First-principles data

[DFT-r2SCAN] orthorhombic ReZrSi (Pnma, No. 62): volume of the unit cell = 197.4 Å³, number of formula units Z = 4, volume per atom = 16.45 Å³